Calculated properties

Compound; Functional; Remark; Result
W₃Mg/a-Al₂O₃ interface; DFT-r2SCAN; a learned potential made the glass; "work function of the parted electrode 3.47 eV; unrelaxed work of separation 1.99 J/m²"
crystalline Ir₃Zr/a-ZrO₂ interface, interfacial oxygen 4.5 nm⁻²; DFT-r2SCAN; a learned potential made the glass; "work function of the parted electrode 4.774 eV; unrelaxed work of separation 4.655 J/m²"
largely disordered AuZr on amorphous Al2O3 with 7 O/nm² between them; DFT-r2SCAN; a learned potential made the glass; work function of the parted electrode 4.420 eV
crystalline MoNbC₂/a-HfSiO₄ interface, interfacial oxygen 2 nm⁻²; DFT-r2SCAN; a learned potential made the glass; "work function of the parted electrode 5.478 eV; unrelaxed work of separation 1.657 J/m²"
largely disordered Y₃Mg/a-ZrO₂ interface; DFT-r2SCAN; a learned potential made the glass; "work function of the parted electrode 3.006 eV; unrelaxed work of separation 4.674 J/m²"
crystalline MoZrC₂/a-HfSiO₄ interface; DFT-r2SCAN; a learned potential made the glass; "work function of the parted electrode 3.532 eV; unrelaxed work of separation 1.086 J/m²"